Simulation summary

r2SCAN meta-GGA predicts that TiTaC$_{2}$ (R$\bar{3}$m) has a mean Bader charge (Ti) of 1.79 e, a mean Bader charge (Ta) of 2.04 e and a mean Bader charge (C) of -1.92 e.

HSE06 hybrid DFT predicts that BaPb$_{2}$P$_{2}$ (R$\bar{3}$m) has a calculated band gap of 0.4 eV.

r2SCAN meta-GGA predicts that Ca2Pt3Au (R-3m) has a lowest optical phonon at the zone centre (negative if imaginary) of 52.73 cm⁻¹.

r2SCAN meta-GGA predicts that Ca$_{7}$B$_{2}$ (P31m) has a volume of 35 Å³ per atom.